According to HSE06 with spin–orbit coupling, Al0.0625Ga0.9375N/Al0.3125Ga0.6875N on GaN(0001) has a ΔE$_c$ (second layer relative to the first layer) of 0.271 eV, a theoretical energy gap of the first layer of 3.346 eV and a theoretical energy gap of the second layer of 3.795 eV.
According to a dielectric-dependent hybrid with spin–orbit coupling, the SrTiO$_3$/KNbO$_3$ interface on SrTiO$_3$(001) (remark: this method failed a lab check: barrier for electrons) has a ΔE$_c$ (second layer relative to the first layer) of -0.708 eV.
According to HSE06 with spin–orbit coupling, the Zn$_{0.6875}$Hg$_{0.3125}$S/ZnTe$_{0.3125}$Se$_{0.6875}$ interface on GaAs(001) has a ΔE$_c$ (second layer relative to the first layer) of 0.687 eV, a ΔE$_v$ (first layer relative to the second layer) of -0.823 eV, a theoretical energy gap of the first layer of 1.971 eV and a theoretical energy gap of the second layer of 1.835 eV.
According to HSE06 with spin–orbit coupling, the Ga$_{0.6875}$Al$_{0.3125}$N/Ga$_{0.4375}$Al$_{0.5625}$N interface on GaN(0001) has a ΔE$_c$ (second layer relative to the first layer) of 0.313 eV, a theoretical energy gap of the first layer of 3.795 eV and a theoretical energy gap of the second layer of 4.217 eV.
According to HSE06 with spin–orbit coupling, the Ge/Ge$_{0.5}$Si$_{0.5}$ interface on Ge(110) has a ΔE$_c$ (second layer relative to the first layer) of -0.137 eV, a ΔE$_v$ (first layer relative to the second layer) of 0.314 eV, a theoretical energy gap of the first layer of 0.716 eV and a theoretical energy gap of the second layer of 0.893 eV.
According to a dielectric-dependent hybrid with spin–orbit coupling, the β-Ga$_2$O$_3$/β-AlGa$_{0.75}$In$_{0.25}$O$_3$ interface on β-AlGaO$_3$($\bar{2}$01) has a ΔE$_c$ (second layer relative to the first layer) of 0.581 eV, a theoretical energy gap of the first layer of 5.244 eV and a theoretical energy gap of the second layer of 5.849 eV.
According to HSE06 with spin–orbit coupling, the In$_{0.625}$Ga$_{0.375}$As$_{0.4375}$P$_{0.5625}$/In$_{0.5625}$Al$_{0.4375}$As$_{0.9375}$P$_{0.0625}$ interface on InP(001) has a ΔE$_c$ (second layer relative to the first layer) of 0.265 eV, a ΔE$_v$ (first layer relative to the second layer) of 0.069 eV, a theoretical energy gap of the first layer of 1.007 eV and a theoretical energy gap of the second layer of 1.341 eV.
According to a dielectric-dependent hybrid with spin–orbit coupling, the PbHfO$_3$/SrTi$_{0.25}$Zr$_{0.75}$O$_3$ interface on PbHfO$_3$(001) (remark: this method failed a lab check: barrier for electrons) has a ΔE$_c$ (second layer relative to the first layer) of 0.173 eV.
At the HSE06 with spin–orbit coupling level, the In$_{0.5625}$Al$_{0.4375}$As$_{0.4375}$P$_{0.5625}$/InP interface on InP(110) shows a ΔE$_c$ (second layer relative to the first layer) of -0.275 eV, a ΔE$_v$ (first layer relative to the second layer) of 0.070 eV, a theoretical energy gap of the first layer of 1.590 eV and a theoretical energy gap of the second layer of 1.384 eV.
At the HSE06 with spin–orbit coupling level, the Al$_{0.125}$Ga$_{0.875}$As$_{0.625}$Sb$_{0.375}$/In$_{0.5625}$Ga$_{0.4375}$As$_{0.8125}$Sb$_{0.1875}$ interface on InP(001) shows a ΔE$_c$ (second layer relative to the first layer) of -0.443 eV, a ΔE$_v$ (first layer relative to the second layer) of 0.0421 eV, a theoretical energy gap of the first layer of 0.809 eV and a theoretical energy gap of the second layer of 0.407 eV.
At the HSE06 with spin–orbit coupling level, the Ga$_{0.875}$Al$_{0.125}$As/In$_{0.25}$Ga$_{0.75}$As$_{0.9375}$P$_{0.0625}$ interface on In$_{0.25}$Ga$_{0.75}$As$_{0.9375}$P$_{0.0625}$(001) shows a ΔE$_c$ (second layer relative to the first layer) of -0.252 eV, a ΔE$_v$ (first layer relative to the second layer) of 0.000428 eV, a theoretical energy gap of the first layer of 1.21 eV and a theoretical energy gap of the second layer of 0.955 eV.
At the HSE06 with spin–orbit coupling level, Ge/Hg0.3125Zn0.6875S0.75Te0.25 on Ge(110) (remark: this method failed a lab check: barrier for electrons) shows a ΔE$_c$ (second layer relative to the first layer) of -0.366 eV.
According to HSE06 with spin–orbit coupling, the In$_{0.4375}$Ga$_{0.5625}$As$_{0.1875}$Sb$_{0.8125}$/Al$_{0.6875}$Ga$_{0.3125}$As$_{0.25}$Sb$_{0.75}$ interface on InAs(110) has a ΔE$_c$ (second layer relative to the first layer) of 0.574 eV, a ΔE$_v$ (first layer relative to the second layer) of 0.458 eV, a theoretical energy gap of the first layer of 0.298 eV and a theoretical energy gap of the second layer of 1.330 eV.
According to a dielectric-dependent hybrid with spin–orbit coupling, the KNbO$_3$/Pb$_{0.5}$Sr$_{0.5}$TiO$_3$ interface on SrTiO$_3$(001) (remark: this method failed a lab check: barrier for electrons) has a ΔE$_c$ (second layer relative to the first layer) of 0.684 eV.
According to HSE06 with spin–orbit coupling, the Cd$_{0.625}$Hg$_{0.375}$S/Mg$_{0.3125}$Hg$_{0.6875}$S interface on InP(001) has a ΔE$_c$ (second layer relative to the first layer) of -0.016 eV, a ΔE$_v$ (first layer relative to the second layer) of -0.054 eV, a theoretical energy gap of the first layer of 1.370 eV and a theoretical energy gap of the second layer of 1.300 eV.
At the HSE06 with spin–orbit coupling level, Cd0.5625Mg0.4375Te/Cd0.25Mg0.75Te on Hg0.3125Mg0.6875Te(001) shows a ΔE$_c$ (second layer relative to the first layer) of 0.291 eV, a ΔE$_v$ (first layer relative to the second layer) of 0.215 eV, a theoretical energy gap of the first layer of 1.97 eV and a theoretical energy gap of the second layer of 2.47 eV.